Simulation summary

## P4/mmm FeNi(101) on P-3m1 SrMg2Bi2(0001)
r2SCAN+rVV10 results
minimum distance across the interface d_min: 2.39 Å
interface dipole barrier: 1.81 eV

## HfB12(111) on top of BeO(10-10)
r2SCAN+rVV10 results
minimum distance across the interface d_min: 1.60 Å
interface dipole barrier: 2.58 eV

## Au(111) on top of SiSe2(110), fit 4
r2SCAN+rVV10 results
minimum distance across the interface d_min: 2.77 Å
interface dipole barrier: 0.906 eV

## MoSi2(001) on top of MgO(100)
r2SCAN+rVV10 results
minimum distance across the interface d_min: 1.73 Å
interface dipole barrier: 1.58 eV

## Cmcm Nb2B3(111) on Fm-3m BaF2(111), fit 2
r2SCAN+rVV10 results
minimum distance across the interface d_min: 2.07 Å
interface dipole barrier: 1.73 eV

## Au(110) on top of BAs(110)
r2SCAN+rVV10 results
minimum distance across the interface d_min: 2.17 Å
interface dipole barrier: -0.00634 eV

## P3121 GaPO4(10-12) on P3221 SiO2(01-11)
r2SCAN+rVV10 results
minimum distance across the interface d_min: 1.73 Å

## NbTe2(20-1) on top of SiC(110) (F-43m)
r2SCAN+rVV10 results
minimum distance across the interface d_min: 2.26 Å
interface dipole barrier: -0.05 eV

## Mo(110) on top of CdCl2(0001), fit 2
r2SCAN+rVV10 results
minimum distance across the interface d_min: 2.52 Å
interface dipole barrier: 0.104 eV

## Mo5Ge3(110) on top of Si2CN4(100)
r2SCAN+rVV10 results
minimum distance across the interface d_min: 2.20 Å
interface dipole barrier: -0.39 eV

## Al(111) on top of SrGeO3(10-1)
r2SCAN+rVV10 results
minimum distance across the interface d_min: 1.82 Å
interface dipole barrier: 0.85 eV

## BaAu2P4(001) on top of ZnSe(110)
r2SCAN+rVV10 results
minimum distance across the interface d_min: 2.26 Å

## BaAg5(0001) on top of MgAl2O4(111)
r2SCAN+rVV10 results
minimum distance across the interface d_min: 2.46 Å
interface dipole barrier: 0.95 eV

## Al(110) on top of LaOS(110), fit 2
r2SCAN+rVV10 results
minimum distance across the interface d_min: 2.16 Å
interface dipole barrier: 0.394 eV

## CoPt(100) on top of ZnSb(100)
r2SCAN+rVV10 results
minimum distance across the interface d_min: 2.49 Å
interface dipole barrier: 0.08 eV

## Yb(111) on top of hexagonal BN(0001)
r2SCAN+rVV10 results
minimum distance across the interface d_min: 3.89 Å
interface dipole barrier: 0.637 eV